First-principles data

formula; space group; method; result
trigonal MoTiC2; P-3m1, trigonal; PBEsol; "cell volume V 41.78 Å³; number of atoms in the cell 4"
VNbO4; I-4m2; PBE; cell volume V (12 atoms) 148.5 Å³
4H-SnS2; P63mc; rev-vdW-DF2; "cell volume V 139.8 Å³; number of formula units Z 2; volume per atom 23.30 Å³"
orthorhombic Ba2MgAu; Amm2, orthorhombic; LDA; cell volume V (Z = 2) 275.7 Å³
triclinic CsV2Se4; P-1, triclinic; PBE; "cell volume V 383.7 Å³; number of formula units Z 2"
rhombohedral cupric telluride; R-3m, rhombohedral; r2SCAN; "cell volume V (hexagonal axes) 574.1 Å³; number of atoms in the cell 24"
orthorhombic Y3Pt; Pnma, orthorhombic; r2SCAN; cell volume V (Z = 4) 448.6 Å³
monoclinic TlHfO(AsO4); P21/c, monoclinic; r2SCAN; "cell volume V 1052 Å³; number of formula units Z 8; volume per atom 16.43 Å³"
orthorhombic TaNb2C3; Immm, orthorhombic; PBE; "cell volume V 135.0 Å³; number of atoms in the cell 12; volume per atom 11.25 Å³"
rhombohedral Zr2BBr2; R-3m, rhombohedral; rev-vdW-DF2; "cell volume V (hexagonal axes) 314.2 Å³; number of formula units Z 3; volume per atom 20.95 Å³"
trigonal TiNb2O6; P321, trigonal; r2SCAN; "cell volume V (27 atoms) 303.2 Å³; volume per atom 11.23 Å³"
Sc4AlAs; I4mm; r2SCAN; "cell volume V 254.6 Å³; number of formula units Z 2; volume per atom 21.22 Å³"